1. TaRuCu2 (I4/mmm): vdW-DF volume of the conventional unit cell 115.8 Å³, number of formula units Z 2
2. Zr2AuP (Amm2): PBEsol volume of the conventional unit cell (8 atoms) 146.9 Å³
3. BaLaFeAsO6 (Cm): PBEsol conventional cell volume (20 atoms) 244.5 Å³
4. Pd2Ni3PtSi4 (Amm2): PET-OMat-S (machine-learned potential) volume of the unit cell (Z = 2) 257.2 Å³
5. Ga4Al2N3P3 (C222): MACE-MPA-0 (machine-learned potential) cell volume 374.4 Å³, number of formula units Z 2, volume per atom 15.60 Å³
6. BaMgAg2Au (Imm2): PBEsol volume of the conventional unit cell 238.9 Å³, number of atoms in the cell 10, volume per atom 23.89 Å³
7. CdI2-type MgI2: PBE+D3 unit-cell volume 100.6 Å³, number of formula units Z 1, volume per atom 33.54 Å³
8. Ga6N2P3As (P3m1): r²SCAN cell volume V 210.8 Å³, number of formula units Z 1, volume per atom 17.56 Å³
9. WMoPt2 (P4/mmm): SOGGA unit cell volume 59.51 Å³, number of formula units Z 1
10. Zr4N4BrClI2 (Fmm2): MACE-MPA-0+D3(BJ) (machine-learned potential) conventional cell volume 1083 Å³, number of formula units Z 4, volume per atom 22.57 Å³
11. BaCa2V6O15 (P1): PBE+U unit cell volume (Z = 1) 297.1 Å³, volume per atom 12.38 Å³
12. Ta3In (Pm-3n): PBEsol cell volume V 145.7 Å³, number of atoms in the cell 8, volume per atom 18.22 Å³
13. BaY2O2 (I4/mmm): r2SCAN-L cell volume V (10 atoms) 286.9 Å³, volume per atom 28.69 Å³
14. Ca7MnPt2O12 (R32): PBE+U unit cell volume (hexagonal axes) 853.4 Å³, number of atoms in the cell 66
15. KYPtSn (F-43m): r²SCAN unit cell volume 354.4 Å³, number of formula units Z 4
16. AgHg2GaO4 (I-42m): vdW-DF-cx (remark: doubtful: it relaxed to a cell whose proportions differ from the given one's by over 8%) unit cell volume (16 atoms) 245.5 Å³
17. GaCrTeO6 (P4_2nm): r²SCAN unit cell volume (Z = 2) 187.0 Å³
18. LaFeSi3 (Fmm2): rev-vdW-DF2+U unit cell volume (Z = 4) 339.4 Å³, volume per atom 16.97 Å³
19. 4H-ZnSe: PBEsol unit cell volume (8 atoms) 179.3 Å³
20. Ca2Ni3P4 (P-4m2): PBEsol cell volume (Z = 1) 134.8 Å³
21. Ti4CdSiC2 (P-6m2): PBEsol unit cell volume 108.4 Å³, number of atoms in the cell 8
22. CdMg2Zn2O5 (Cm): SevenNet-0 (machine-learned potential) conventional cell volume 263.3 Å³, number of formula units Z 2, volume per atom 13.17 Å³
23. SrCaSe4 (P2/c): r2SCAN+D4 unit-cell volume (12 atoms) 339.7 Å³
24. Ti3Sn (Pm-3m): r²SCAN unit cell volume 71.82 Å³, number of atoms in the cell 4
25. Zn2Pb2BiAsSb2 (P1): r²SCAN volume of the conventional unit cell (Z = 1) 255.9 Å³
26. ZrNi2Si2 (Fmmm): SG4 unit-cell volume (Z = 4) 268.3 Å³
27. KGeBrCl2 (Pnma): r²SCAN cell volume (20 atoms) 607.6 Å³, volume per atom 30.38 Å³
28. TaW6 (I4/mmm): PET-MAD-S 1.6 (machine-learned potential) unit cell volume (14 atoms) 226.7 Å³
29. Ti6GaGe (P-6m2): r²SCAN volume of the unit cell (Z = 1) 128.2 Å³, volume per atom 16.03 Å³
30. BiFeO3 (R-3c): vdW-DF-cx (remark: doubtful) unit cell volume (hexagonal axes) 340.5 Å³, number of atoms in the cell 30
31. ZrIr2Fe (P4/mmm): HSE06 (remark: doubtful: the cell isn't fully relaxed) unit cell volume (4 atoms) 62.01 Å³
32. Na7BiS2 (I4_1md): r2SCAN+rVV10 volume of the conventional unit cell 988.4 Å³, number of atoms in the cell 40, volume per atom 24.71 Å³